Calculated properties

- Bi10Mo3O24 in #5, (100) surface plane, BiO-terminated, with O beneath, from the bulk band edges: DFT (r2SCAN) VBM depth below vacuum 6.21 eV
- InAlSbAs in #156, (11-20) surface plane, thickness t = 8.6 Å: N12 VBM depth below vacuum 4.76 eV
- VO in #194, (10-10) surface plane: DFT (r2SCAN) VBM depth below vacuum 3.97 eV
- Fe2GeO4 in #88, (110) surface plane, Fe2O4-terminated, with Ge beneath, from the bulk band edges: r²SCAN+U VBM depth below vacuum 5.19 eV
- CaGa4O7 in #15, (111) surface plane, O-terminated, with Ca, Ga and O beneath, from the bulk band edges: DFT (r2SCAN) VBM depth below vacuum 6.77 eV
- Ag3Ga2AlSe6 in I-4, (103) surface, ending in 3 Se over GaAl2, from the bulk band edges: hybrid DFT (HSE06) VBM depth below vacuum 6.21 eV
- Mg2PN3 in #36, (110) surface plane, N-terminated, with MgPN beneath, from the bulk band edges: hybrid DFT (HSE06) VBM depth below vacuum 6.05 eV
- Si2GeSn in #10, (100) surface plane, hydrogen-terminated film, 20.0 Å thick: DFT (PBEsol) VBM depth below vacuum 3.94 eV
- K2CdSbH in #11, (100) surface plane, thickness t = 14.1 Å: DFT (PBEsol) VBM depth below vacuum 2.04 eV
- monoclinic GaTe in #12, (20-1) surface plane: DFT (r2SCAN) VBM depth below vacuum 5.23 eV [experiment: GaTe (C2/m): surface ionisation energy 4.95 eV]
- spinel V3O4, (100) surface plane: DFT (r2SCAN) VBM depth below vacuum 3.02 eV
- Cd2Sn2SbP3 in #5, (001) surface plane, terminated by a half-occupied layer of Sb, with Cd beneath, from the bulk band edges: r²SCAN+rVV10 VBM depth below vacuum 4.58 eV
- BaPb2(CO3)2F2 in #166, (10-11) surface plane, Pb-terminated, with O (out of 3 O), F, C, 2 O (out of 3 O) and Ba beneath, from the bulk band edges: hybrid DFT (HSE06) VBM depth below vacuum 6.09 eV
- Cu2HgSiTe2Se2 in #5, (001) surface plane, terminated by a half-occupied layer of Hg, with Te beneath, from the bulk band edges: r²SCAN+rVV10 VBM depth below vacuum 4.60 eV